Calculated properties

When ordered Ti₀.₅Zr₀.₅SnSb (P4mm, tetragonal) is calculated with DFT-LDA, the unit cell volume is 130.5 Å³ and the number of atoms in the cell is 6.
When Ba₆Ag₂Zn (Fmmm, orthorhombic) is calculated with r2SCAN+rVV10, the unit cell volume (Z = 4) is 1529 Å³ and the volume per atom is 42.46 Å³.
We ran N12 on Sr2SiPtO6 (I4/m) and found that its unit cell volume is 218.7 Å³ and its number of formula units Z is 2.
We ran rSCAN on YAlP₂ (P3m1, trigonal) and found that its unit cell volume (4 atoms) is 102.2 Å³ and its volume per atom is 25.54 Å³.
We ran DFT (r2SCAN) on Ti₄Mo₂Zn₃C₃ (C2/c, monoclinic) and found that its unit cell volume (48 atoms) is 645.1 Å³ and its volume per atom is 13.44 Å³.
When IrNiGe₂ (P2₁/m, monoclinic) is calculated with vdW-DF-cx, the unit cell volume (Z = 2) is 118.6 Å³.
When CuZr2O5 (Cc) is calculated with DFT (r2SCAN), the unit cell volume is 1803 Å³ and the number of atoms in the cell is 160.
When Nb3Rh (Pm-3n) is calculated with DFT (PBEsol), the unit cell volume (8 atoms) is 133.1 Å³.
When 2H-ZnS is calculated with Stillinger-Weber (force field), the unit cell volume is 78.99 Å³, the number of formula units Z is 2 and the volume per atom is 19.75 Å³.
We ran r2SCAN+rVV10 on Sr₈Cu₄Mn₆O₁₅S₄ (C2/m, monoclinic) and found that its unit cell volume is 1020 Å³ and its number of atoms in the cell is 74.
When Cs2NaNbSe4 (I-42m) is calculated with DFT (PBEsol), the unit cell volume (Z = 2) is 540.7 Å³.
We ran DFT (PBEsol) on SrAuSbSe₃ (P2₁/m, monoclinic) and found that its unit cell volume (Z = 2) is 297.2 Å³.
When Sr₄MnO₅ (Pmn2₁, orthorhombic) is calculated with r2SCAN+U, the unit cell volume (20 atoms) is 325.4 Å³.
We ran PET-MAD-S 1.6 (machine-learned potential) on Cu₂CdSiS₄ (I-42m, tetragonal) and found that its unit cell volume (16 atoms) is 305.5 Å³ and its volume per atom is 19.09 Å³.
We ran DFT-LDA on TlSe (F-43m, cubic) and found that its unit cell volume is 282.7 Å³, its number of formula units Z is 4 and its volume per atom is 35.34 Å³.
We ran DFT (PBEsol) on K2AgVS4 (Fddd) and found that its unit cell volume is 1611 Å³, its number of formula units Z is 8 and its volume per atom is 25.17 Å³.
We ran DFT (r2SCAN) on Na₃VO₄ (P-42₁c, tetragonal) and found that its unit cell volume is 851.8 Å³ and its number of atoms in the cell is 64.
We ran DFT (r2SCAN) on TbTiTaN₄ (Cmc2₁, orthorhombic) and found that its unit cell volume (Z = 4) is 320.3 Å³ and its volume per atom is 11.44 Å³.
We ran DFT (r2SCAN) on Zr(C₂O₄)(OH)₂ (C2/c, monoclinic) and found that its unit cell volume (44 atoms) is 447.9 Å³.
We ran DFT (r2SCAN) on CsBr₂F (P4/mmm, tetragonal) and found that its unit cell volume (4 atoms) is 133.6 Å³.
We ran PBE+D3(BJ) on Sn₂GeSiO₈ (Pm, monoclinic) and found that its unit cell volume is 127.5 Å³, its number of formula units Z is 1 and its volume per atom is 10.63 Å³.
We ran DFT (PBEsol) on Ca₄ZnCdAs₄ (Cm, monoclinic) and found that its unit cell volume is 476.6 Å³ and its number of formula units Z is 2.
We ran PET-OMAD-S (machine-learned potential) on LaAu₄In₃ (P4/mmm, tetragonal) and found that its unit cell volume (8 atoms) is 185.5 Å³ and its volume per atom is 23.18 Å³.
When Ga₂PSb (I-42d, tetragonal) is calculated with DFT-LDA, the unit cell volume is 373.7 Å³, the number of formula units Z is 4 and the volume per atom is 23.35 Å³.
We ran vdW-DF-cx on Tb₂Cl₅F (Pm, monoclinic) and found that its unit cell volume (Z = 1) is 178.3 Å³ and its volume per atom is 22.29 Å³.
When ordered Cd₀.₂₅Zn₀.₇₅Se (P3m1, trigonal) is calculated with DFT (PBE), the unit cell volume is 200.3 Å³ and the number of atoms in the cell is 8.
We ran DFT (PBEsol) on Ga6N2P2SbAs (P1) and found that its unit cell volume (Z = 1) is 218.7 Å³ and its volume per atom is 18.22 Å³.
When FrRbK2OBr2 (I4mm) is calculated with PET-MAD-S 1.6+D3(BJ) (machine-learned potential), the unit cell volume (14 atoms) is 490.1 Å³.
We ran DFT-LDA on Co₂IrAl₃ (P-3m1, trigonal) and found that its unit cell volume (6 atoms) is 70.46 Å³.
We ran DFT (r2SCAN) on Pd₈AsS₂ (C2/m, monoclinic) and found that its unit cell volume is 335.1 Å³ and its number of formula units Z is 2.
When Hf₂Mo (I4/mmm, tetragonal) is calculated with DFT (r2SCAN), the unit cell volume (6 atoms) is 118.8 Å³.
When PdB₂O₄ (C2/c, monoclinic) is calculated with vdW-DF2, the unit cell volume (Z = 4) is 266.2 Å³.